Formula; Space group; Case; Method; Result
trigonal MoW2Se6; P3m1, #156; (0001) surface plane, Se termination above W, Se, Se and Mo, from the bulk band edges; DFT-HSE06; surface EA 3.76 eV
pyrite-type ruthenium disulfide; -; (100) surface plane, S termination above Ru, from the bulk band edges; DFT-HSE06; surface EA 4.20 eV
NbSe2Cl2; -; atomically thin sheet, -1% uniaxial strain in its plane, at right angles to a shortest lattice vector; DFT-r2SCAN; EA 4.10 eV
trigonal Zn3HgSTe3; P3m1, #156; (11-20) surface plane, 10.6 Å film; DFT-HSE06; surface EA 3.62 eV
GdNbO4; I41/a; (101) surface, ending in GdO over O, from the bulk band edges; DFT-r2SCAN; surface EA 1.40 eV
triclinic Ge7Si25; P1, #1; (001) surface plane, 4 Si termination above 4 Si, 4 Si and Ge2Si2, from the bulk band edges; DFT-HSE06; surface EA 4.36 eV
orthorhombic Si2CSn; Fmm2, #42; (100) surface plane, 12.8 Å film; DFT (LDA); surface EA 4.27 eV
3R-ScAgO2; -; (11-20) surface plane, ScAgO2 termination above ScAgO2, from the bulk band edges; DFT-r2SCAN; surface EA 2.44 eV